DFT results

compound; space group; functional; result
orthorhombic La₅Ru₂Te₂; #64; r²SCAN+rVV10; "La 5d electron count per atom (filled states) 2.1; centroid of the occupied La 5d PDOS (E_F = 0) -2.23 eV; La 4f electron count per atom (filled states) 0.2; centroid of the occupied La 4f PDOS (E_F = 0) -1.65 eV; Ru 4d electron count per atom (filled states) 7.4; centroid of the occupied Ru 4d PDOS (E_F = 0) -1.85 eV"
monoclinic Li₂MnPtO₆; #5; r2SCAN; "Mn 3d electron count per atom (filled states) 4.8; centroid of the occupied Mn 3d PDOS (E_F = 0) -3.63 eV; Pt 5d electron count per atom (filled states) 7.2; centroid of the occupied Pt 5d PDOS (E_F = 0) -5.10 eV; O 2p electron count per atom (filled states) 4.9; centroid of the occupied O 2p PDOS (E_F = 0) -3.24 eV"